First-principles data

Within r²SCAN+rVV10, MgIn2S4 in I-42m (at 300 K) is found to have a lattice thermal conductivity κ_L of 8.0 W m-1 K-1, a κ_L (isotopically pure) of 8.0 W m-1 K-1, a phonon thermal conductivity κ_ph in grains of size 100 nm of 4.3 W m-1 K-1, a thermal diffusivity of the lattice of 5.3 mm²/s, a constant-volume volumetric heat capacity ρc_v of 1.50 MJ/(m³ K) and an anharmonic phonon line width in % of frequency (heat-capacity-weighted average) of 1.3.
InAl2F9 in P321 (at T = 300 K) was studied in r²SCAN, where its lattice thermal conductivity along the a axis equals 3.3 W m-1 K-1, its κ_ph ∥ b equals 3.3 W m-1 K-1 and its κ_lat (c axis) equals 5.1 W m-1 K-1.
Within r²SCAN+U, Ba2CrNbO6 in P6_3/mmc (at T = 300 K) is found to have a lattice thermal conductivity along the a axis of 5.3 W m-1 K-1, a κ_ph ∥ b of 5.3 W m-1 K-1 and a κ_lat (c axis) of 4.9 W m-1 K-1.
Within r²SCAN, NaSr3BiO6 in R-3c (at T = 300 K) is found to have a lattice thermal conductivity κ_L of 3.6 W m-1 K-1, a κ_L (isotopically pure) of 3.6 W m-1 K-1, a phonon thermal conductivity κ_ph in grains of size 100 nm of 2.6 W m-1 K-1, a thermal diffusivity of the lattice of 1.6 mm²/s, a constant-volume volumetric heat capacity ρc_v of 2.32 MJ/(m³ K) and an anharmonic phonon line width in % of frequency (heat-capacity-weighted average) of 2.9.
TlAcI in R-3m (at T = 300 K) was studied in r²SCAN+rVV10, where its lattice thermal conductivity κ_L equals 2.0 W m-1 K-1, its κ_L (isotopically pure) equals 2.0 W m-1 K-1, its phonon thermal conductivity κ_ph in grains of size 100 nm equals 1.4 W m-1 K-1, its thermal diffusivity of the lattice equals 1.9 mm²/s, its constant-volume volumetric heat capacity ρc_v equals 1.03 MJ/(m³ K) and its anharmonic phonon line width in % of frequency (heat-capacity-weighted average) equals 1.1.
Within r²SCAN+U, Zn2NiSeO6 in C2/c (at 300 K) is found to have a lattice thermal conductivity κ_L of 11 W m-1 K-1, a κ_L (isotopically pure) of 12 W m-1 K-1, a phonon thermal conductivity κ_ph in grains of size 100 nm of 5.5 W m-1 K-1, a thermal diffusivity of the lattice of 3.9 mm²/s, a constant-volume volumetric heat capacity ρc_v of 2.93 MJ/(m³ K) and an anharmonic phonon line width in % of frequency (heat-capacity-weighted average) of 1.6.
Within r²SCAN, green phase BaHo2CuO5 (at T = 300 K) is found to have a lattice thermal conductivity along the a axis of 4.4 W m-1 K-1, a κ_ph ∥ b of 5.0 W m-1 K-1 and a κ_lat (c axis) of 4.0 W m-1 K-1.
MgAlO(PO4) in P2_1/c (at T = 600 K) was studied in r²SCAN, where its lattice thermal conductivity along the a axis equals 4.3 W m-1 K-1, its κ_ph ∥ b equals 4.7 W m-1 K-1 and its κ_lat (c axis) equals 5.1 W m-1 K-1.
CsGdS2 in R-3m (at T = 600 K) was studied in r²SCAN+rVV10, where its lattice thermal conductivity along the a axis equals 1.9 W m-1 K-1, its κ_ph ∥ b equals 1.9 W m-1 K-1 and its κ_lat (c axis) equals 1.3 W m-1 K-1.
TlErSe2 in R-3m (at T = 600 K) was studied in r²SCAN+rVV10, where its lattice thermal conductivity along the a axis equals 0.81 W m-1 K-1, its κ_ph ∥ b equals 0.81 W m-1 K-1 and its κ_lat (c axis) equals 0.61 W m-1 K-1.
Within r²SCAN, NdP5 in P2_1/m (at T = 600 K) is found to have a lattice thermal conductivity κ_L of 3.1 W m-1 K-1, a κ_L (isotopically pure) of 3.1 W m-1 K-1, a phonon thermal conductivity κ_ph in grains of size 100 nm of 2.2 W m-1 K-1, a thermal diffusivity of the lattice of 1.7 mm²/s, a constant-volume volumetric heat capacity ρc_v of 1.84 MJ/(m³ K) and an anharmonic phonon line width in % of frequency (heat-capacity-weighted average) of 2.4.
CoMnAlO4 in P4_122 (at T = 300 K) was studied in r²SCAN+U, where its lattice thermal conductivity along the a axis equals 16 W m-1 K-1, its κ_ph ∥ b equals 16 W m-1 K-1 and its κ_lat (c axis) equals 15 W m-1 K-1.
Within r²SCAN, Sr3LaRhO6 in R-3c (at T = 600 K) is found to have a lattice thermal conductivity along the a axis of 1.7 W m-1 K-1, a κ_ph ∥ b of 1.7 W m-1 K-1 and a κ_lat (c axis) of 2.6 W m-1 K-1.
SiTe in Cmc2_1 (at T = 300 K) was studied in r²SCAN+rVV10, where its lattice thermal conductivity κ_L equals 9.5 W m-1 K-1, its κ_L (isotopically pure) equals 10 W m-1 K-1, its phonon thermal conductivity κ_ph in grains of size 100 nm equals 6.5 W m-1 K-1, its thermal diffusivity of the lattice equals 7.4 mm²/s, its constant-volume volumetric heat capacity ρc_v equals 1.29 MJ/(m³ K) and its anharmonic phonon line width in % of frequency (heat-capacity-weighted average) equals 0.77.
Within r²SCAN, BaTi6O13 in P-1 (at T = 300 K) is found to have a lattice thermal conductivity κ_L of 2.3 W m-1 K-1, a κ_L (isotopically pure) of 2.3 W m-1 K-1, a phonon thermal conductivity κ_ph in grains of size 100 nm of 2.0 W m-1 K-1, a thermal diffusivity of the lattice of 0.87 mm²/s, a constant-volume volumetric heat capacity ρc_v of 2.70 MJ/(m³ K) and an anharmonic phonon line width in % of frequency (heat-capacity-weighted average) of 3.7.
Bi2SnTe4 in R-3m (at 300 K) was studied in r²SCAN+rVV10, where its lattice thermal conductivity along the a axis equals 1.4 W m-1 K-1, its κ_ph ∥ b equals 1.4 W m-1 K-1 and its κ_lat (c axis) equals 0.59 W m-1 K-1.
LiSiBO4 in I-4 (at 600 K) was studied in r²SCAN, where its lattice thermal conductivity κ_L equals 12 W m-1 K-1, its κ_L (isotopically pure) equals 12 W m-1 K-1, its phonon thermal conductivity κ_ph in grains of size 100 nm equals 9.2 W m-1 K-1, its thermal diffusivity of the lattice equals 3.3 mm²/s, its constant-volume volumetric heat capacity ρc_v equals 3.65 MJ/(m³ K) and its anharmonic phonon line width in % of frequency (heat-capacity-weighted average) equals 2.1.
Within r²SCAN, YBiO3 in C2/c (at T = 300 K) is found to have a lattice thermal conductivity along the a axis of 2.6 W m-1 K-1, a κ_ph ∥ b of 2.2 W m-1 K-1 and a κ_lat (c axis) of 2.1 W m-1 K-1.
Within r²SCAN, Cu2ZnSnSe2S2 in Fmm2 (at T = 300 K) is found to have a lattice thermal conductivity κ_L of 7.2 W m-1 K-1, a κ_L (isotopically pure) of 7.3 W m-1 K-1, a phonon thermal conductivity κ_ph in grains of size 100 nm of 3.0 W m-1 K-1, a thermal diffusivity of the lattice of 4.0 mm²/s, a constant-volume volumetric heat capacity ρc_v of 1.81 MJ/(m³ K) and an anharmonic phonon line width in % of frequency (heat-capacity-weighted average) of 2.4.
Within r²SCAN+rVV10, orthorhombic SiS2 in Ibam (at 300 K) is found to have a lattice thermal conductivity κ_L of 13 W m-1 K-1, a κ_L (isotopically pure) of 13 W m-1 K-1, a phonon thermal conductivity κ_ph in grains of size 100 nm of 9.3 W m-1 K-1, a thermal diffusivity of the lattice of 9.1 mm²/s, a constant-volume volumetric heat capacity ρc_v of 1.38 MJ/(m³ K) and an anharmonic phonon line width in % of frequency (heat-capacity-weighted average) of 1.8.
Ca2Sc2Si2O in I4/mmm (at T = 600 K) was studied in r²SCAN (remark: metallic, and in good metals electrons carry most of the heat; the lattice part leaves out scattering by electrons, so may be too high), where its lattice thermal conductivity κ_L equals 3.9 W m-1 K-1, its κ_L (isotopically pure) equals 4.0 W m-1 K-1, its phonon thermal conductivity κ_ph in grains of size 100 nm equals 2.9 W m-1 K-1, its thermal diffusivity of the lattice equals 2.0 mm²/s, its constant-volume volumetric heat capacity ρc_v equals 1.97 MJ/(m³ K) and its anharmonic phonon line width in % of frequency (heat-capacity-weighted average) equals 3.4.
Ba3Cu3Sc4O12 in I4/mcm (at T = 600 K) was studied in r²SCAN, where its lattice thermal conductivity along the a axis equals 1.4 W m-1 K-1, its κ_ph ∥ b equals 1.4 W m-1 K-1 and its κ_lat (c axis) equals 1.8 W m-1 K-1.
scheelite LiYF4 (at T = 600 K) was studied in r²SCAN, where its lattice thermal conductivity κ_L equals 2.9 W m-1 K-1, its κ_L (isotopically pure) equals 3.0 W m-1 K-1, its phonon thermal conductivity κ_ph in grains of size 100 nm equals 2.5 W m-1 K-1, its thermal diffusivity of the lattice equals 0.89 mm²/s, its constant-volume volumetric heat capacity ρc_v equals 3.32 MJ/(m³ K) and its anharmonic phonon line width in % of frequency (heat-capacity-weighted average) equals 5.2.
Within r²SCAN, CuCoGeS4 in Imma (at T = 600 K) is found to have a lattice thermal conductivity κ_L of 5.6 W m-1 K-1, a κ_L (isotopically pure) of 5.6 W m-1 K-1, a phonon thermal conductivity κ_ph in grains of size 100 nm of 3.3 W m-1 K-1, a thermal diffusivity of the lattice of 2.3 mm²/s, a constant-volume volumetric heat capacity ρc_v of 2.45 MJ/(m³ K) and an anharmonic phonon line width in % of frequency (heat-capacity-weighted average) of 2.3.